Compound  Space group  Case  Method  Remark  Result
Ti(N3)Cl3  P-1  -  r2SCAN+rVV10  -  max. phonon frequency 2232 cm⁻¹; highest LO phonon frequency at Γ 2232 cm⁻¹; average phonon frequency ⟨ω⟩ 394 cm⁻¹; equivalent Debye temperature for the first phonon frequency moment 755 K; largest gap in the phonon spectrum 887 cm⁻¹; vibrational zero-point energy 73.2 meV per atom
MnFeRh4Ga2  P4/mmm  -  r²SCAN  -  shear modulus 105 GPa; Young's modulus of elasticity 269 GPa; Poisson's ratio ν 0.29; density 10.2 g cm⁻³; bulk modulus under hydrostatic loading 210 GPa; elastic anisotropy index Aᵁ 0.15
monoclinic Ge13Si18P  #6  -  r²SCAN  -  Ge 4s projected DOS at the Fermi level (states/eV per Ge atom) 0.024; Ge 4p projected DOS at the Fermi level (states/eV per Ge atom) 0.040; Si 3p projected DOS at the Fermi level (states/eV per Si atom) 0.060; P 3p projected DOS at the Fermi level (states/eV per P atom) 0.16
cubic PtS2  #227  -  GGA-PBEsol  -  lowest zone-center optical phonon frequency (negative if imaginary) 89.05 cm⁻¹
Mg2IrCu  P4/mmm  -  r²SCAN  -  hyperbolic bandwidth 0.00 eV; avg. Im ε_inter for λ from 800 to 2500 nm 23
orthorhombic HoAsSe  #62  -  r²SCAN  -  bulk elastic modulus 82 GPa
orthorhombic MnFeB3  #63  -  r²SCAN  -  F_vib(50 K) 86 meV per atom; F_vib(100 K) 85 meV per atom; F_vib(200 K) 80 meV per atom; F_vib(298 K) 69 meV per atom; F_vib(600 K) 2 meV per atom; F_vib(1000 K) -139 meV per atom
triclinic ZnV2O4  #1  -  r2SCAN+U  -  elastic modulus c44 61.9 GPa; elastic modulus c55 61.3 GPa; elastic modulus c66 70.8 GPa; elastic modulus c14 15.9 GPa; elastic modulus c15 1.4 GPa; elastic modulus c16 2.2 GPa
AlSb(111)B with a MoSi2(110) overlayer, fit 3  -  -  r2SCAN+rVV10  -  d_min (film–substrate) 2.36 Å; dipole potential step across the interface 0.109 eV
MgO(100) with a SrTiO3(100) overlayer  -  -  r2SCAN+rVV10  -  work of separation W_sep 0.75 J m-2; d_min (film–substrate) 1.93 Å; dipole potential step across the interface 0.41 eV
SrYCr2O8  I-4m2  neutral O vacancy (site 1 of 2), 36-atom cell  GGA-PBEsol  -  average displacement of first-nearest-neighbor atoms away from the defect site 0.384 Å; greatest distance moved by any host atom 0.385 Å
rhombohedral PdHf3S6  #148  -  r²SCAN  -  Pd 4d electron count per atom (filled states) 9.2; occupied Pd 4d band centre relative to EF -2.24 eV; Hf 5d electron count per atom (filled states) 2.7; S 3p electron count per atom (filled states) 4.6; occupied S 3p band centre relative to EF -4.11 eV
monoclinic TiSbTe4  #12  -  r2SCAN+rVV10  -  single-layer strain on separation from the parent crystal -1.6 %; interlayer spacing in the crystal 6.32 Å; minimum interatomic separation between neighbouring layers 3.61 Å
tetragonal BaLa2PtO5  #127  vacancy on the O sublattice, 2b lattice site, (x, y, z) = (0, 0, 0.5), growth limit where this defect forms most easily  r2SCAN with HSE06 band edges  further charges may be stable  defect formation energy E^f for a mid-gap Fermi level 1.94 eV
Sc3O3(PO4)  R3m  electrons  r2SCAN with spin–orbit coupling  -  Seebeck coefficient at 600 K and a carrier concentration of 1e+18 cm⁻³ -799 μV/K; Seebeck coefficient at 600 K and a carrier concentration of 1e+19 cm⁻³ -601 μV/K; Seebeck coefficient at 600 K and a carrier concentration of 1e+20 cm⁻³ -402 μV/K; Seebeck coefficient at 600 K and a carrier concentration of 1e+21 cm⁻³ -198 μV/K
monolayer MoSe2 on Ag(110)  -  -  r2SCAN+rVV10  -  unrelaxed work of adhesion 0.782 J m-2; monolayer–substrate separation 2.59 Å; work function Φ of the contact 4.15 eV
K2C2O4  Pbam  -  r²SCAN  -  bulk-to-shear modulus ratio 3.12; longitudinal sound velocity vL 4.63 km s⁻¹; transverse elastic wave velocity vt 2.19 km s⁻¹; average sound velocity 2.47 km s⁻¹; Debye temperature (ΘD) 304 K; lower limit of lattice thermal conductivity 0.86 W/m-K
ScTaO4  Pnc2  V on Sc's site  r2SCAN with HSE06 band edges  further charges may be stable  number of singly occupied orbitals in the +2 charge state 0.00; number of singly occupied orbitals in the +1 charge state 1; number of singly occupied orbitals in the 0 charge state 2; number of singly occupied orbitals in the -1 charge state 3
tetragonal AgNiGaAl  #99  -  GGA-PBEsol  -  bulk elastic modulus 125 GPa
monoclinic LiSrCoF6  #14  -  r2SCAN+U  -  root-mean-square displacement of Li along one axis at 0 K 0.090 Å; root-mean-square displacement of Sr along one axis at 0 K 0.042 Å; root-mean-square displacement of Co along one axis at 0 K 0.041 Å; root-mean-square displacement of F along one axis at 0 K 0.067 Å
tetragonal Nb4O5  #137  +1.2% biaxial strain parallel to (100)  GGA-PBEsol  -  N(E) within ~0.4 eV of EF 0.334 states/eV per atom; strain energy 4.014 meV per atom; ⟨σ∥⟩ (tension positive) 4.756 GPa
orthorhombic Zr7Co2Se2  #44  -  r²SCAN  -  density of states at the Fermi energy 0.90 per eV per atom
monoclinic Ca2PbMgTe4  #10  -  r2SCAN+rVV10  -  enthalpy of formation -1.3 eV atom⁻¹
trigonal MgPdF6  #163  -  r²SCAN  -  elastic modulus c11 76.1 GPa; elastic modulus c12 24.1 GPa; elastic modulus c13 37.3 GPa; elastic modulus c33 108 GPa; elastic modulus c44 49.4 GPa; elastic modulus c15 -2.9 GPa